{"formula": "orthorhombic BaSbO2Cl", "sg": "Cmcm", "xc": "r2SCAN with independent particles and HSE06's gap", "absorption coefficient at 350 nm [per μm]": 0.00}